Computed values

compound  symmetry  system  functional  remark  result
Zn2MnS3  Imm2  -  r2SCAN  -  E_form -1.0 eV per atom
BaSr3O4  Pm-3m  at 4 GPa  N12-SX  -  computed min. direct gap 3.895 eV
CaH2Cl6  C2/c  -  r2SCAN+rVV10  -  average atomic basin volume of calcium from Bader analysis 13.5 Å^3; average atomic basin volume of hydrogen from Bader analysis 3.8 Å^3; average atomic basin volume of chlorine from Bader analysis 32.3 Å^3
Y2AlN3  Immm  +2.4% biaxial strain in the (010) plane  r2SCAN+D3(BJ)-ATM  -  atomic volume 13 Å³ per atom
Ta2Mo  I4/mmm  -  r2SCAN with the coupling to phonons  -  r2SCAN Sommerfeld coefficient 11.82 mJ/(mol K²)
Pt4B  P4/nmm  -  r2SCAN  -  Fermi-level DOS including spin-orbit effects 0.55 per eV per atom; binding energy per atom relative to free atoms (SOC included) 5.46 eV per atom
BaLaAsO  Pmc2_1  -  r2SCAN+rVV10  -  absolute value of the nuclear quadrupole coupling constant of lanthanum 130 MHz; highest La NQR frequency 27.7 MHz; V_zz(As) 3.49 ×10²¹ V/m²; quadrupole asymmetry parameter for arsenic 0.04; absolute value of the nuclear quadrupole coupling constant of arsenic 26.3 MHz; highest As NQR frequency 13.1 MHz
Na2PbVCl6  R3  -  r2SCAN+U+rVV10  -  m_e* (DOS) 1.8 m_e; effective density of states in the conduction band at 300 K 6.2e+19 cm^-3; gap to the next-higher conduction band in the same spin channel 0.18 eV; opposite-spin CB edge relative to the overall CB minimum 0.36 eV; effective hole mass 7.4 m_e; valence-band density-of-states effective mass 7.8 m_e
LiAgAl2Te4  I-4  -  r2SCAN  -  effective mass of electrons 0.21 m_e
K3P  P6_3/mmc  -  HSE06  -  computed electronic band gap 0.9 eV
Ti3NbN4  Pm-3m  dilute Au impurity  r2SCAN  it replaces N  ΔH_sol at saturation 4.87 eV; volume change of the host lattice 15.6 Å³ per solute atom
(011) Ta3Ni7 surface  P-1  no spin  r2SCAN+rVV10  -  surface formation energy 3.1 J/m2